DFT results

r²SCAN gives Be5Si2N6 (space group C2/c) a shear modulus of 179 GPa and a Young's modulus of 424 GPa.
r²SCAN gives the (110) surface of ScTiCo2 (space group P4/mmm) (8.4 Å film) (remark: doubtful) a surface energy of 2.09 J/m2.
r2SCAN+rVV10 gives 74SnO2·15.6Ga2O3·10.4MgO glass (remark: a learned potential made the glass) an electronic dielectric constant of 4.04 and a static dielectric constant of 13.7.
r²SCAN predicts that Zr3Ag (space group Pm-3n) has an interband ε2 (3 eV) of 8.8 and an interband ε2 (5 eV) of 7.8.
r²SCAN predicts that PaIO6 (space group R-3) has a hole mass (in the ab plane) of 3.4 m_e and a hole mass (along c) of 2.3 m_e.
r²SCAN gives Y5MgRh4 (space group P4/mmm) an absorption of a small sphere in water (400 to 700 nm) of 24 μm²/μm³ and an absorption of a small sphere in water (700 to 1350 nm) of 6.9 μm²/μm³.
r2SCAN+U predicts that K4CaPu3O8 (space group R-3m) has a formation energy of -2.78 eV/atom.
PET-OMat-S (machine-learned potential) predicts that TlMnAsI6 (space group P312) has a bulk modulus of 13 GPa.
r2SCANh gives LaPaSe4 (space group R-3m) a calculated least direct gap of 2.19 eV, a calculated band gap with spin-orbit coupling of 1.93 eV, a density of 6.84 g/cm³ and an energy above competing phases of 24 meV/atom.
r²SCAN predicts that Ti5CoNi4 (space group P4/mmm) has an interband ε2 (0.5 eV) of 68, an interband ε2 (0.75 eV) of 43, an interband ε2 (1 eV) of 29, an interband ε2 (1.25 eV) of 20, an interband ε2 (1.5 eV) of 14 and an interband ε2 (2 eV) of 11.
r²SCAN gives Ca2Ag2F7 (space group C2/m) a states at the Fermi level per eV per atom of its element (Ag 4d) of 0.88, a states at the Fermi level per eV per atom of its element (Ca 3d) of 0.008 and a states at the Fermi level per eV per atom of its element (F 2p) of 0.13.
r2SCANh gives MgPbZnSe3 (space group P3m1) a calculated band gap of 1.82 eV.
r²SCAN gives La3Rh3Si2 (space group Pnma) a resistivity times mean free path along worst axis of 78.1 ×10⁻¹⁶ Ω m².
r²SCAN predicts that amorphous Fe87Zr13 (remark: a learned potential made the glass) has a density of 7.50 g/cm³.
BLYP gives LaScTa2O8 (space group P2) (remark: doubtful: it includes the strain energy of another functional's geometry) an energy of mixing from LaTaO4 and ScTaO4 in the P2/c structure of 51.1 meV/atom.
vdW-DF gives MgAgAl4 (space group C2/m) (+0.8% isotropic strain within the (001) plane) a density of states within about 0.2 eV of the Fermi level of 0.387 states/eV per atom, an energy relative to the unstrained cell of 0.914 meV/atom and a mean in-plane stress, positive in tension of 0.535 GPa.
r²SCAN predicts that Na3Th(PO4)(P2O7) (space group P-1) has an electron density of states mass of 29 m_e, an effective density of conduction states at 300 K of 3.9e+21 per cm³, a distance to the next conduction band of 0.01 eV, a hole mass of 8.3 m_e, a hole density of states mass of 9.6 m_e and an effective density of valence states at 300 K of 7.4e+20 per cm³.
r²SCAN gives cubic CaSiO3 perovskite a mean longitudinal polar phonon of 94 meV.
r²SCAN gives KHgBC3N3Cl (space group P2_1/c) an electrons per atom (filled shells, C 2p) of 2.5, a band centre from the valence band top (filled shells, C 2p) of -3.68 eV, an electrons per atom (filled shells, N 2p) of 3.6, a band centre from the valence band top (filled shells, N 2p) of -2.61 eV, an electrons per atom (filled shells, Cl 3p) of 5.6 and a band centre from the valence band top (filled shells, Cl 3p) of -1.00 eV.
r2SCAN+rVV10 predicts that NiCo3Te8 (space group R-3m) has an exfoliation energy of 32.9 meV/Å², an exfoliation energy of 131 meV/atom, an exfoliation energy from a better stacking of 37.4 meV/Å², a layer states at Fermi level of 0.45 per eV per atom and a layer work function of 5.13 eV.
HSE predicts that the La-Mg pair (La_Al–Mg_Al) in alpha-Al2O3 (space group R-3c) (remark: shallow levels aren't counted) has a highest stable charge of 2 e and a lowest stable charge of -1 e.
r2SCAN + SOC predicts that InSb2O4Cl (space group P4/mmm) has a valence spin splitting of 0.00 meV, a valence spin splitting coefficient α of 0.00 eV Å, a conduction spin splitting of 0.00 meV and a conduction spin splitting coefficient α of 0.00 eV Å.
r2SCAN with HSE06 band edges gives a vacant Al site in ZnAlPSe (space group R3m) (remark: further charges may be stable) a transition level above valence band (+3/+2) of 0.48 eV, a transition level below conduction band (+3/+2) of 2.43 eV, a transition level above valence band (+2/-1) of 0.94 eV, a transition level below conduction band (+2/-1) of 1.97 eV, a transition level above valence band (-2/-3) of 2.00 eV and a transition level below conduction band (-2/-3) of 0.91 eV.
r²SCAN gives CrCo2Pt3 (space group Cmmm) a calculated band gap with spin-orbit coupling of 0.00 eV.
HSE predicts that MgGa2Se2S2 (space group C2) has a calculated band gap of 3.31 eV.
r2SCAN+U gives Mg3Fe4V6O24 (space group P-1) a formation energy of -2.32 eV/atom.
r²SCAN predicts that Pd6Cu3Ag2 (space group R-3m) has a shear modulus of 55.0 GPa, a Young's modulus of 148 GPa, a Poisson ratio of 0.35, a density of 10.9 g/cm³, a hydrostatic bulk modulus of 161 GPa and a universal anisotropy index of 1.2.
r2SCAN+U shifted to the HSE06 gap gives FeCrV4O12 (space group C2) a refractive index at 589 nm (at 35° from a) of 2.33, a refractive index at 589 nm (at 15° from c) of 2.40 and a refractive index at 589 nm (along b) of 2.44.
r2SCAN+rVV10 with HSE06 band edges predicts that Pnma GeS(100)/I-42d AgInS2(110) has a valence offset (film less substrate) of 0.655 eV and a conduction offset (film less substrate) of 0.890 eV.
r2SCAN+U shifted to the HSE06 gap predicts that BiFeO(AsO4) (space group P-1) has a calculated onset above band gap of 0.65 eV, an onset of direct absorption at 10 per μm of 4.65 eV, a direct absorption at 589 nm of 0.00 per μm and an efficiency of an ideal solar cell 0.5 μm thick by direct absorption of 3.5 %.
r2SCAN+U gives PbCo2(HPO3)3 (space group Cm) a gap slope with pressure of 9.2 meV/GPa, a calculated gap slope with log volume of -0.64 eV, a calculated least direct gap slope with log volume of -0.57 eV, a log moment slope with log volume of 0.01 and a hydrostatic bulk modulus of 69.1 GPa.
r²SCAN predicts that AlRuIrO6 (space group P-31c) has a plasma frequency of 1.70 eV, a rms Fermi velocity of 1.70 ×10⁵ m/s, a resistivity times mean free path of 31.6 ×10⁻¹⁶ Ω m², a lowest plasma frequency of 1.68 eV, a highest plasma frequency of 1.73 eV and a resistivity times mean free path along best axis of 30.9 ×10⁻¹⁶ Ω m².